crystal & symmetry & theory & charge neutrality level above the VBM [eV] \\
\hline
Hg3AlTe3Br3 & No. 146 & an estimate of the branch point (r2SCAN+rVV10) & 1.01 \\